Simulation summary

Calculations on CaO6SnSrZr (F-43m) with SevenNet-0 (machine-learned potential) yield a unit cell volume of 564.7 Å³, a number of atoms in the cell of 40 and a volume per atom of 14.12 Å³.

With DFT-r2SCAN, we obtain for CaTa2O6 (P-31m) a unit cell volume of 119.6 Å³, a number of atoms in the cell of 9 and a volume per atom of 13.29 Å³.

Calculations on the sodium cesium niobium oxide Na2CsNbO4 (I-42m) with HISS yield a cell volume V (Z = 2) of 285.9 Å³.

Calculations on CdNSbSn (P3m1) with PET-OMat-S (machine-learned potential) yield a unit cell volume (Z = 1) of 102.6 Å³ and a volume per atom of 25.65 Å³.

With vdW-DF3-opt2, we obtain for In2Mg2S4Se (P-3m1) a unit cell volume of 207.5 Å³, a number of formula units Z of 1 and a volume per atom of 23.05 Å³.

Calculations on BIn3NP3 (Amm2) with PET-OMAD-S (machine-learned potential) yield a unit cell volume of 303.3 Å³ and a number of formula units Z of 2.

Calculations on intermetallic Ti2PdZn (P4/mmm) with rSCAN yield a unit-cell volume (Z = 1) of 61.69 Å³.

Calculations on C (R-3m) with DFT (LDA) yield a unit cell volume (hexagonal axes) of 106.4 Å³, a number of atoms in the cell of 12 and a volume per atom of 8.865 Å³.